First-principles data

crystal; space group; theory; result
La₃LiAu₂O₆; C2/m, no. 12; DFT (PBEsol); "unit cell volume (Z = 2) 445.4 Å³; volume per atom 18.56 Å³"
ordered Cd₁.₅Zn₁.₅CS; Cmm2, no. 35; DFT (PBE); "cell volume V 359.9 Å³; number of atoms in the cell 20; volume per atom 17.99 Å³"
Nb5MoSn2; P-4m2; r2SCAN meta-GGA; volume of the conventional unit cell (Z = 1) 145.9 Å³
Hf6In2N; Fm-3m; r2SCAN meta-GGA; "unit cell volume 698.8 Å³; number of formula units Z 4"
VSn₃Se₈; P2/m, no. 10; r²SCAN+D3(BJ); "volume of the conventional unit cell 297.7 Å³; number of atoms in the cell 12; volume per atom 24.81 Å³"
ZrSiO4; Cmmm; DFT (PBE); "volume of the conventional unit cell 127.4 Å³; number of atoms in the cell 12"
Hf₃Cu₄Ga₄; Immm, no. 71; r2SCAN meta-GGA; "unit cell volume 338.4 Å³; number of formula units Z 2; volume per atom 15.38 Å³"
La3Co2NiSn3; P-62m; DFT-LDA; conventional cell volume (Z = 1) 183.9 Å³